* Ti7Nb2N9 in Fm-3m: r²SCAN conventional cell volume (Z = 12) 2112 Å³
* Mg4 Se3 Te1 in Cm, monoclinic: MACE-MPA-0 (machine-learned potential) conventional cell volume 461.6 Å³, number of formula units Z 2
* Hg1 Mg7 O8 in Pmmm, orthorhombic: PET-MAD-S 1.6 (machine-learned potential) conventional cell volume 161.2 Å³, number of formula units Z 1
* K2 Na1 Te4 U1 in P2/m, monoclinic: r²SCAN+rVV10 conventional cell volume (8 atoms) 285.5 Å³